Simulation summary

We ran r²SCAN on CsAgH2 (space group I-42d) and found that its Cs 5p PDOS per atom integrated over occupied states is 6.0, its occupied Cs 5p band center relative to the valence band maximum is -9.00 eV, its Ag 4d PDOS per atom integrated over occupied states is 9.9, its occupied Ag 4d band center relative to the valence band maximum is -3.38 eV, its H 1s PDOS per atom integrated over occupied states is 1.5 and its occupied H 1s band center relative to the valence band maximum is -2.90 eV.

When monoclinic K$_{3}$VO$_{3}$Se (space group P2$_{1}$/m) is calculated with r²SCAN, the Se 4p PDOS per atom integrated over occupied states is 5.0 and the occupied Se 4p band center relative to the valence band maximum is -0.76 eV.

We ran r2SCAN+rVV10 on tetragonal thallium monosulfide (space group I4/mcm) and found that its Tl 6s PDOS per atom integrated over occupied states is 1.5, its occupied Tl 6s band center relative to the valence band maximum is -5.34 eV, its Tl 6p PDOS per atom integrated over occupied states is 1.2, its S 3p PDOS per atom integrated over occupied states is 4.5 and its occupied S 3p band center relative to the valence band maximum is -2.53 eV.

When triclinic BaGa$_{2}$(P$_{2}$O$_{7}$)$_{2}$ (space group P$\bar{1}$) is calculated with r²SCAN, the Ba 5p PDOS per atom integrated over occupied states is 6.0, the occupied Ba 5p band center relative to the valence band maximum is -10.20 eV, the Ga 4s PDOS per atom integrated over occupied states is 0.5, the occupied Ga 4s band center relative to the valence band maximum is -7.39 eV, the Ga 4p PDOS per atom integrated over occupied states is 0.8 and the occupied Ga 4p band center relative to the valence band maximum is -5.24 eV.